a-Si0.66Zr0.19La0.15O0.609N0.877; r²SCAN+rVV10 (remark: a learned potential made the glass); volumetric mass density 4.08 g cm⁻³
monoclinic Ca3Mo2O9 (space group C2/c, No. 15); HSE06, of the electrons alone, at long wavelengths; birefringence Δn 0.132; index of refraction 2.045
orthorhombic Co5Zn7Zr (space group Imm2, No. 44); r2SCAN; 4d-projected electron count per Zr site in the occupied bands 3.5; occupied Zr 4d band center relative to the Fermi level -2.31 eV; 3d-projected electron count per Co site in the occupied bands 7.9; occupied Co 3d band center relative to the Fermi level -2.54 eV; 3d-projected electron count per Zn site in the occupied bands 10; occupied Zn 3d band center relative to the Fermi level -7.54 eV
tetragonal GeO2(100) grown on trigonal BaZnO2(10-10), fit 2; r²SCAN+rVV10; work of separation W_sep 0.920 J/m²; minimum atom–atom distance between film and substrate 1.80 Å; interface dipole potential step ΔV 0.921 eV
trigonal Ca2FeO3 (space group P-3m1, No. 164); HSE06+BSE; binding energy of the lowest zero-momentum exciton 2.365 eV; lowest dipole-allowed exciton energy 2.440 eV
C12H9Cl3N2Sn (space group P-1); r²SCAN+rVV10; splitting of the top two valence bands 0.46 eV
trigonal Cd4O9Ta2 (10-14) (space group P-3c1, No. 165); r2SCAN; E_surf 0.99 J/m²
monoclinic C20H12N4S4 (space group C2/c, No. 15); r²SCAN+D3(BJ)-ATM; formation energy from the elements 0.01 eV atom⁻¹
monoclinic CeHgLi2Se4 (space group P2/m, No. 10); r²SCAN shifted to the HSE06 gap; calculated energy difference ΔE (absorption onset minus band gap) 0.14 eV; absorption threshold for vertical transitions at α = 10 μm⁻¹ 1.44 eV; optical absorption coefficient for vertical transitions at a wavelength of 589 nm 10 per μm; ideal solar conversion efficiency of a 0.5 micron thick PV cell without phonon-assisted absorption 27.0 %
rhombohedral Mg2PtZn3 (space group R-3m, No. 166); PET-OMat-S (machine-learned potential); c44 55.91 GPa; Poisson's ratio ν_H in the Hill approximation 0.256; aggregate compressional wave velocity V_P 4.623 km/s; transverse sound velocity v_t of the polycrystalline aggregate 2.647 km/s; Debye characteristic temperature from elastic data 344.9 K
orthorhombic Fe2Ni3Pt3 (space group Pmmm, No. 47); r²SCAN with spin–orbit coupling; anisotropy constant K 1.38 MJ/m³; magnetocrystalline anisotropy energy 0.18 meV per magnetic atom; anisotropy field B_a 3.0 T; magnetic hardness parameter 1.12; theoretical (BH)_max 274 kJ/m³; spin magnetisation 1.17 T
L12 Pt3Ag (space group Pm-3m), Ir substituting for Ag, 1 in 8; HSE06; average DOS within approximately ±0.4 eV of the Fermi level 0.702 states/eV per atom